| compound | space group | theory | result |
|---|---|---|---|
| orthorhombic CuLiS | Cmme | r2SCAN+D4 | cell volume (Z = 4) 200.4 Å³; volume per atom 16.70 Å³ |
| tetragonal SnZnRb2Te4 | I-42m | r²SCAN | unit cell volume (16 atoms) 576.0 Å³; volume per atom 36.00 Å³ |
| rhombohedral indium(II) selenide | R-3m | rev-vdW-DF2 | cell volume V (hexagonal axes, 12 atoms) 361.2 Å³ |
| orthorhombic Nb2SrO4 | Pbcm | r2SCAN+rVV10 | unit cell volume (28 atoms) 372.1 Å³; volume per atom 13.29 Å³ |
| tetragonal U8PtSr7Ba16O48 | I4/mmm | PBEsol | volume of the conventional unit cell (160 atoms) 2770 Å³; volume per atom 17.31 Å³ |
| tetragonal TaSbSe5 | I4mm | r²SCAN | unit-cell volume (Z = 2) 664.9 Å³ |
| cubic Zn2Ca6N | Fm-3m | PET-OMat-S (machine-learned potential) | unit cell volume 1000 Å³; number of atoms in the cell 36; volume per atom 27.79 Å³ |
| Rb3PtO2 | P42/mnm | PBE | unit-cell volume 317.3 Å³; number of atoms in the cell 12 |
| cubic zinc rhodate | Fd-3m | PBE | unit cell volume 639.8 Å³; number of formula units Z 8 |
| cubic BaSnO3 | Pm-3m | LDA | unit cell volume (Z = 1) 68.40 Å³ |
| Nb2WMoS8 | Pmm2 | PBE+D3(BJ) | unit cell volume 216.5 Å³; number of atoms in the cell 12; volume per atom 18.04 Å³ |
| rhombohedral B2NP | R3m | PBEsol | cell volume (hexagonal axes, Z = 3) 104.5 Å³ |
| IrPt | R-3m | vdW-DF3-opt1 | unit cell volume (hexagonal axes) 176.7 Å³; number of formula units Z 6 |
| Tl2Te3 | Cc | optB86b-vdW | unit cell volume (20 atoms) 694.2 Å³ |
| monoclinic ordered PbI0.25Br1.75 | Cm | PET-OMAD-S (machine-learned potential) | unit cell volume (24 atoms) 887.5 Å³ |
| monoclinic Zn2TiGe | C2/m | BEEF-vdW | cell volume V (Z = 2) 122.7 Å³ |
| Mg3Zn4Se7 | R3m | HSE06 | unit-cell volume (hexagonal axes) 1029 Å³; number of atoms in the cell 42; volume per atom 24.49 Å³ |
| monoclinic AlInSe3 | Cm | r2SCAN+rVV10 | cell volume 268.4 Å³; number of formula units Z 2; volume per atom 26.84 Å³ |
| orthorhombic AuCu8 | Immm | r²SCAN | conventional cell volume 221.0 Å³; number of atoms in the cell 18 |
| orthorhombic vanadium pentabromide | Pmmn | r2SCAN+D4 | conventional cell volume 397.1 Å³; number of formula units Z 2 |
| monoclinic CoGeAs | P2_1/c | r²SCAN | unit cell volume 181.0 Å³; number of formula units Z 4 |
| hexagonal Al5CrTa12C6 | P-62m | PBEsol | unit-cell volume (Z = 1) 337.2 Å³ |
| orthorhombic argentic fluoride | Immm | r2SCAN+D3(BJ) | cell volume 82.44 Å³; number of formula units Z 2 |
| In6NP3As2 | Cm | r²SCAN | unit cell volume 592.1 Å³; number of formula units Z 2 |